Computed values

With r2SCAN, we obtain for S12A7 in I-4 a largest electrons' part of the Pockels coefficient of 0.16 pm/V.
With r2SCAN and HSE06, we obtain for Mn(IO3)2 in P21 a largest shear thickness coupling k2 of 26.5 %, a largest clamped film e31f of 0.36 C/m² and a largest harvesting figure of 1.4 GPa.